Computed values

Gd2GeBr2 (P-3m1) by r2SCAN+rVV10 → magnetic moment per formula unit 0.00 μB
β-Mo₂N by RPBE → total magnetic moment 0.00 μB/formula unit